DFT results

When BiLa<sub>4</sub>SbS<sub>4</sub> (#123) is calculated with MACE-MPA-0 (machine-learned potential), the formation energy is -1.5 eV/atom. We ran r2SCAN+rVV10 on In<sub>2</sub>TeS<sub>2</sub> (#109) and found that its formation energy is -0.6 eV/atom. When a configurationally random alloy of MgGe<sub>0.75</sub>Si<sub>0.25</sub>As<sub>2</sub> (#122) is calculated with r2SCAN, the formation energy is -0.4 eV/atom. We ran PET-OMAD-S (machine-learned potential) on ordered Ga<sub>0.5</sub>Al<sub>0.5</sub>BP<sub>2</sub> (#38) and found that its formation energy is -0.2 eV/atom.